First-principles data

| formula | space group | functional | result |
|---|---|---|---|
| Ga$_{2}$B$_{2}$AsPSb$_{2}$ | C2, no. 5 | r2SCAN | harmonic mean of the directional hole effective masses 0.165 m_0; highest Γ-point phonon frequency of the simulation cell 624.5 cm-1; GaBPSb–GaBAsSb mixing energy (I212121 endmembers as reference) -3.262 meV/atom |
| MgCd$_{2}$S$_{2}$Te | P3m1, no. 156 | r2SCAN | harmonic mean of the directional hole effective masses 0.318 m_0 |